According to N12, La3CuSiSe7 (P63, No. 173) (remark: doubtful: it includes the strain energy of another functional's geometry) has a formation energy from the elements of -1.42 eV/atom.
According to r²SCAN+rVV10, Ba8As5I (I-4) has a conduction-band density-of-states effective mass of 0.74 m₀, a Nc at 300 K of 1.6e+19 cm⁻³, a ΔE to next CB of 0.01 eV, a hole effective mass mh* of 0.92 m₀, an effective hole mass for density of states calculations of 1.0 m₀ and a 300 K effective density of valence-band states NV of 2.5e+19 cm⁻³.
According to r2SCAN meta-GGA, SrTi2Pt2 (I4/mmm, No. 139) has a number of 3d electrons per titanium atom in filled states of 2.9, an EF-referenced center of mass of the occupied Ti 3d partial DOS of -2.17 eV, a number of 5d electrons per platinum atom in filled states of 8.9 and an EF-referenced center of mass of the occupied Pt 5d partial DOS of -4.31 eV.
At the r²SCAN with HSE06 band edges level, the point defect F_{O} in BaSb2O6 (P-31m, No. 162) (growth conditions most conducive to defect formation) shows a formation energy at the VBM for charge state +1 of -2.40 eV and a formation energy at the VBM for charge state -1 of 5.92 eV.
At the r2SCAN meta-GGA level, CaCu6Sb2 (P4/mmm, No. 123) shows a ρλ along the worst axis of 16.4 ×10⁻¹⁶ Ω m².
According to HISS, GeSn2S3Se3 (R3) has a calculated direct band gap of 1.923 eV.
At the r2SCAN meta-GGA level, Sr2RhSe3F (Pnma, No. 62) shows a formation energy from the elements of -1.96 eV/atom.
At the r²SCAN+rVV10 level, Y2InS (R3m, No. 160) shows a Re(ε) at 633 nm of -0.47 and an absorptive part ε2 of the complex permittivity for 633 nm light of 16.
At the r2SCAN meta-GGA level, MnPt5Bi (P4/mmm, No. 123) shows a shear modulus of 59.1 GPa, a Young's modulus of 159 GPa, a Poisson's ratio ν of 0.35, a crystal density of 16.8 g/cm3, an inverse volume compressibility of 172 GPa and a universal anisotropy index A^U of 0.44.
According to r2SCAN meta-GGA, La6RuAu2O (P21/c, No. 14) has a shortest La–O bond length of 2.63 Å, a shortest La–Ru bond length of 2.79 Å and a shortest La–Au bond length of 3.09 Å.
According to r2SCAN meta-GGA, Sc8In7IrF48 (R-3, No. 148) has a shear modulus of 23 GPa and a Young's modulus of 44 GPa.
According to HSE06 hybrid DFT, hcp Ir (P63/mmc, No. 194) (+3.6% (11-20) biaxial strain) (remark: without LO-TO splitting) has a highest optical phonon frequency at Γ of 139 cm^-1.
At the r2SCAN meta-GGA level, Y6N3SeS2 (C2/m, No. 12) shows a visible light transmittance of a 10 nm film of 74 %, a width of the hyperbolic region of 0.33 eV and a mean interband ε″ (800–2500 nm) of 6.5.
According to PBEsol+DMFT at 600 K, paramagnetic, AlTi2O5 (Cmcm, No. 63) has a DMFT quasiparticle mass enhancement m*/mb of 1.73, a γ per formula unit (DMFT) of 17.7 mJ/(mol K²), a largest single-axis instantaneous local moment from dynamical mean-field theory of 1.25 Bohr magnetons, a largest PM-state long-lived site magnetic moment along one axis calculated with DMFT of 0.32 Bohr magnetons and a paramagnetic bandgap Eg calculated with DMFT of 0.0 eV.
According to r²SCAN+rVV10 with HSE06 band edges, interstitial H in hexagonal Rb3Sb (P63/mmc) (remark: further charges may be stable) has an ε(+/−) − Ev of 0.55 eV and an Ec − ε(+/−) of 0.10 eV.
At the r2SCAN meta-GGA level, Ce5Mg41 (I4/m, No. 87) shows a plasma frequency of 1.85 eV, an rms Fermi velocity ⟨v_F²⟩^(1/2) of 2.91 ×10⁵ m/s, a ρλ of 46.3 ×10⁻¹⁶ Ω m², a minimum unscreened plasma frequency of 1.83 eV, a largest principal value of ωp of 1.86 eV and an electrical resistivity times electron mean free path (ρ·λ) for transport along the best axis of 45.7 ×10⁻¹⁶ Ω m².